Q: What does PBEsol give for a neutral Al vacancy in Ba3AlN3 in P63/m (42-atom cell)?
A: The total spin moment ms of the cell is 2.995 Bohr magnetons and the highest spin magnetic moment among all atomic sites is 0.612 Bohr magnetons.

Q: What does OFR2 give for In-site Pb (site 2 of 2) in Sc3In2AlN6 in Amm2 (25% Pb) (remark: doubtful)?
A: The total spin moment ms of the cell is 0.333 Bohr magnetons and the highest spin magnetic moment among all atomic sites is 0.075 Bohr magnetons.

Q: What does LDA give for a neutral native Rb interstitial in RbNaPtF6 in P312 (27-atom cell)?
A: The total spin moment ms of the cell is 1 Bohr magnetons and the highest spin magnetic moment among all atomic sites is 0.206 Bohr magnetons.

Q: What does PBEsol give for Se-site As (site 2 of 3) in La3AgSnSe7 in P63 (1 in 14) (remark: doubtful)?
A: The total spin moment ms of the cell is 0.332 Bohr magnetons and the highest spin magnetic moment among all atomic sites is 0.079 Bohr magnetons.

Q: What does r2SCAN+D3(BJ) give for Sn substituting for As in Zn3AsCl3 in Pm (1 in 4)?
A: The total spin moment ms of the cell is 0.926 Bohr magnetons and the highest spin magnetic moment among all atomic sites is 0.141 Bohr magnetons.

Q: What does r²SCAN give for B-site Be in Mg3BN3 in P4/mmm (1 in 8)?
A: The total spin moment ms of the cell is 1 Bohr magnetons and the highest spin magnetic moment among all atomic sites is 0.123 Bohr magnetons.

Q: What does HISS give for a neutral H interstitial defect in ZrNb2MoS8 in Imm2 (24-atom cell) (remark: doubtful)?
A: The total spin moment ms of the cell is 2.989 Bohr magnetons.

Q: What does r²SCAN give for Al-site Pb (site 3 of 7) in Al7P2AsSb4 in R3m (1 in 28) (remark: doubtful: the moment doesn't fit the electron count, so bands are partly filled on this k-mesh)?
A: The total spin moment ms of the cell is 0.640 Bohr magnetons and the highest spin magnetic moment among all atomic sites is 0.088 Bohr magnetons.